| Formula | Space group | Method | Mean atoms-in-molecules (AIM) basin volume for Ta [Å3] | Mean atoms-in-molecules (AIM) basin volume for C [Å3] | Mean atoms-in-molecules (AIM) basin volume for N [Å3] |
|---|---|---|---|---|---|
| CN7Ta8 | Fm-3m, cubic | r²SCAN | 10.9 | 10.5 | 10.5 |